We ran HISS on MgFe2B2 (space group I4/mmm) and found that its total magnetic moment is 0.00 μB per formula unit.
We ran vdW-DF-C09 on CdCrO2 (space group P4/mmm) (remark: not the ground state) and found that its total spin moment is 3.20 μB per formula unit.
We ran r2SCAN on Zr5FeSb2 (space group I4/mcm) and found that its net magnetic moment is 2.78 μB per formula unit.
We ran r2SCAN on FeCo2Pd2 (space group Cm) (remark: another spin order may be lower) and found that its net moment per formula unit is 7.37 μB.
When ZnMnGe (space group P4/nmm) is calculated with LDA (remark: not the ground state), the total magnetic moment is 1.70 μB per formula unit.
We ran r2SCAN on Ta2RuCo3Ni2 (space group Cmmm) (remark: another spin order may be lower) and found that its total magnetic moment is 2.62 μB per formula unit.
We ran r2SCAN+rVV10 on KAu2PuBr8 (space group P-1) and found that its net moment is 0.00 μB per formula unit.
We ran r2SCAN on TiPtAl (space group P-62m) and found that its magnetic moment is 0.00 μB/formula unit.